First-principles data

sodium barium vanadium nitride (Na2BaV4N8) [#139] was studied in r2SCAN meta-GGA, where its density equals 4.10 g/cm³, its energy above competing phases equals 13 meV/atom and its cohesive energy equals 5.08 eV/atom.

lanthanum uranium oxide (La2UO6) [#164] was studied in r2SCAN meta-GGA, where its density equals 7.82 g/cm³, its energy above competing phases equals -65 meV/atom and its cohesive energy equals 7.05 eV/atom.

Within r2SCAN meta-GGA, Ca2GaTaO6 [P21/c] is found to have a density of 6.18 g/cm³, an energy above competing phases of -18 meV/atom and a cohesive energy of 6.25 eV/atom.

Within r2SCAN meta-GGA, sodium hydrogen selenide (NaHSe) [#11] is found to have a density of 2.95 g/cm³, an energy above competing phases of -43 meV/atom and a cohesive energy of 2.69 eV/atom.